1. a-ZrO2 with a Sr3Nb overlayer: r²SCAN (remark: a learned potential made the glass; this method failed a lab check: effective work function on HfO₂) effective work function 3.554 eV
2. CaMo on amorphous HfO2: r²SCAN (remark: a learned potential made the glass; this method failed a lab check: effective work function on HfO₂) effective work function 3.227 eV
3. a-ZrO2 with a crystalline Mo3ZrC4 overlayer, with 4.5 O/nm² at the interface: r²SCAN (remark: a learned potential made the glass; this method failed its lab check) effective work function 4.021 eV
4. a-HfO2 with a CoZr overlayer: r²SCAN (remark: a learned potential made the glass; this method failed a lab check: effective work function on HfO₂) effective work function 3.45 eV
5. a-HfO2 with a NiSc overlayer: r²SCAN (remark: a learned potential made the glass; this method failed a lab check: effective work function on HfO₂) effective work function 3.375 eV
6. Ir3Be on amorphous HfSiO4: r²SCAN (remark: a learned potential made the glass; this method failed a lab check: effective work function on HfO₂) effective work function 4.89 eV
7. a-HfO2 with a largely disordered AuRu overlayer, with 7 O/nm² at the interface: r²SCAN (remark: a learned potential made the glass; this method failed its lab check) effective work function 6.031 eV
8. a-HfO2 with a crystalline TaAlN2 overlayer, with 7 O/nm² at the interface: r²SCAN (remark: a learned potential made the glass; this method failed its lab check) effective work function 4.357 eV
9. a-HfSiO4 with a MoRu overlayer: r²SCAN (remark: a learned potential made the glass; this method failed a lab check: effective work function on HfO₂) effective work function 4.320 eV
10. a-Al2O3 with a Ru3In overlayer: r²SCAN (remark: a learned potential made the glass; this method failed a lab check: effective work function on HfO₂) effective work function 4.209 eV
11. a-Al2O3 with a Ti3Re overlayer: r²SCAN (remark: a learned potential made the glass; this method failed a lab check: effective work function on HfO₂) effective work function 3.553 eV
12. a-ZrO2 with a crystalline Au3Ta overlayer, with 4.5 O/nm² at the interface: r²SCAN (remark: a learned potential made the glass; this method failed its lab check) effective work function 4.693 eV